Simulation summary

| crystal | symmetry | system | functional | lattice strain perpendicular to the (001) planes [%] |
|---|---|---|---|---|
| Bi2OS2 | P4/nmm | -2.25% biaxial strain parallel to (001) | HSE06+D3 | 2.019 |
| Cd6LaSc | P4/mmm | +1.6% biaxial strain parallel to (001) | DFT (r2SCAN) | -2.247 |
| Sc6CuAuIn4 | I4/mmm | -1.5% biaxial strain parallel to (001) | DFT (r2SCAN) | 2.201 |
| Al2BAs3 | I-4m2 | -1.5% biaxial strain parallel to (001) | DFT (r2SCAN) | 1.071 |